When trigonal K$_3$PbMn$_2$Cl$_9$ in P$\bar{3}$m1 is calculated with HSE06, the sizes of the largest moments within atomic spheres (Mn) is 4.43 μB.
When monoclinic CeMoBO$_6$ in P2$_1$/c is calculated with HSE06, the sizes of the largest moments within atomic spheres (Ce) is 0.95 μB.
When CrPaRuO6 in P-31c is calculated with HSE06, the sizes of the largest moments within atomic spheres (Cr) is 2.39 μB and the sizes of the largest moments within atomic spheres (Ru) is 1.17 μB.
When monoclinic Li$_2$Ni$_3$GaO$_8$ in C2/m is calculated with HSE06, the sizes of the largest moments within atomic spheres (Ni) is 0.87 μB.
When triclinic Cu$_2$CoMn$_3$(PO$_4$)$_6$ in P1 is calculated with HSE06, the sizes of the largest moments within atomic spheres (Mn) is 3.27 μB, the sizes of the largest moments within atomic spheres (Co) is 3.11 μB, the sizes of the largest moments within atomic spheres (Cu) is 0.81 μB and the sizes of the largest moments within atomic spheres (O) is 0.11 μB.
We ran HSE06 on rhombohedral Eu$_4$NiRe$_2$O$_{12}$ in R3m and found that its sizes of the largest moments within atomic spheres (Eu) is 6.80 μB, its sizes of the largest moments within atomic spheres (Ni) is 1.67 μB and its sizes of the largest moments within atomic spheres (Re) is 0.18 μB.
We ran HSE06 on triclinic Tm$_2$Cu(SO$_4$)$_2$(TeO$_3$)$_2$ in P$\bar{1}$ (remark: 4f moments left out) and found that its sizes of the largest moments within atomic spheres (Cu) is 0.76 μB.
When CsCrGe2Cl8 in P-3 is calculated with HSE06, the sizes of the largest moments within atomic spheres (Cr) is 2.75 μB.
When Ba3MnMo2O9 in C2 is calculated with HSE06, the sizes of the largest moments within atomic spheres (Mn) is 4.18 μB and the sizes of the largest moments within atomic spheres (Mo) is 0.44 μB.
When monoclinic SrMn$_4$Cm$_3$O$_{12}$ in Pm is calculated with HSE06, the sizes of the largest moments within atomic spheres (Cm) is 6.46 μB and the sizes of the largest moments within atomic spheres (Mn) is 3.34 μB.
We ran HSE06 on triclinic K$_2$InTiI$_6$ in P1 and found that its sizes of the largest moments within atomic spheres (Ti) is 0.94 μB.
We ran HSE06 on trigonal KHgRuBr$_6$ in P312 and found that its sizes of the largest moments within atomic spheres (Ru) is 0.80 μB.
We ran HSE06 on tetragonal Rb$_2$CuHgCl$_6$ in I4/mmm and found that its sizes of the largest moments within atomic spheres (Cu) is 0.62 μB.
We ran HSE06 on β-NiUO$_4$ and found that its sizes of the largest moments within atomic spheres (Ni) is 1.71 μB.
We ran HSE06 on monoclinic CuPd$_3$F$_9$ in Cc and found that its sizes of the largest moments within atomic spheres (Cu) is 0.81 μB and its sizes of the largest moments within atomic spheres (Pd) is 0.60 μB.
We ran HSE06 on monoclinic Sr$_2$CuPtO$_6$ in P2$_1$/c and found that its sizes of the largest moments within atomic spheres (Cu) is 1.00 μB, its sizes of the largest moments within atomic spheres (Pt) is 0.43 μB and its sizes of the largest moments within atomic spheres (O) is 0.26 μB.